Computed values

Ca6MgCd3Ga2 (I4mm) / DFT-LDA / unit cell volume 604.2 Å³ / number of formula units Z 2
Ge4SSe2Te (P2/m) / r2SCAN meta-GGA / cell volume 181.6 Å³ / number of atoms in the cell 8 / volume per atom 22.70 Å³
LiAgSe (P4/nmm) / revTPSS / unit cell volume (Z = 2) 105.0 Å³
Ge3SSeTe (Cm) / DFT-LDA / cell volume (12 atoms) 265.9 Å³